Simulation summary

Q: What does AM05 give for In3SbP2As2 (Amm2, No. 38) (in the In3GaP2As2 lattice)?
A: The density of states within about 0.2 eV of the Fermi level is 0.247 states/eV per atom.